DFT results

crystal	space group	method	remark	result
Ga8Sb7As	F-43m	r²SCAN+rVV10	-	crystal density 5.57 g cm⁻³; E_hull (compound itself excluded from the hull) 14 meV per atom; cohesive energy of the solid 3.15 eV/atom
amorphous (HfO2)0.57(SiO2)0.35(SrO)0.08	-	r²SCAN+rVV10	a learned potential made the glass	volumetric mass density 6.46 g cm⁻³
amorphous Si0.56B0.3Zr0.09Al0.05O1.419N0.27	-	r²SCAN+rVV10	a learned potential made the glass	mass per unit volume 2.535 g cm⁻³; elastic modulus 70.979 GPa; mean cationic coordination number ⟨CN⟩ 3.812; average bond length d_avg 1.642 Å; energy of formation ΔE_f -2.541 eV/atom
SrPt2As2	P21/c	DFT-r2SCAN	-	crystal density 10.42 g cm⁻³; E_hull (compound itself excluded from the hull) 63 meV per atom; cohesive energy of the solid 4.63 eV/atom; DOS at the Fermi level 0.56 per eV per atom
Ti2Nb2C3Br2	P-3m1	vdW-DF3-opt2	-	crystal density 6.20 g cm⁻³; E_hull (compound itself excluded from the hull) 35 meV per atom; DOS at the Fermi level 0.54 per eV per atom
MoSnS4	Pmmn	r²SCAN+D3(BJ)	-	crystal density 4.620 g cm⁻³; avg. NN distance r_NN 2.450 Å; cell length a 3.368 Å; b-axis length 11.88 Å; c-axis lattice parameter 6.162 Å; average distance from the Mo site to its 6 nearest neighbors 2.423 Å
amorphous (HfO2)0.817(Al2O3)0.183	-	r²SCAN+rVV10	a learned potential made the glass	mass per unit volume 8.019 g cm⁻³; elastic modulus 155.204 GPa; mean cationic coordination number ⟨CN⟩ 5.904; average bond length d_avg 2.039 Å; energy of formation ΔE_f -3.591 eV/atom
Sr2AuSb	Fm-3m	vdW-DF-cx	-	crystal density 6.97 g cm⁻³; E_hull (compound itself excluded from the hull) -14 meV per atom
amorphous Si0.89Ba0.11O0.344N1.031	-	r²SCAN+rVV10	a learned potential made the glass	mass per unit volume 3.264 g cm⁻³; elastic modulus 155.449 GPa; mean cationic coordination number ⟨CN⟩ 4.395; average bond length d_avg 1.952 Å; energy of formation ΔE_f -1.527 eV/atom
LaScC2	P42/mmc	r²SCAN+rVV10	-	crystal density 5.03 g cm⁻³; E_hull (compound itself excluded from the hull) 229 meV per atom; cohesive energy of the solid 6.20 eV/atom; DOS at the Fermi level 0.51 per eV per atom
NiTiSiO5	P21/c	r²SCAN+U	-	crystal density 3.86 g cm⁻³; E_hull (compound itself excluded from the hull) 82 meV per atom
amorphous Co59Ta20Fe15B6 (at.%)	-	DFT-r2SCAN	a learned potential made the glass	volumetric mass density 11.0 g cm⁻³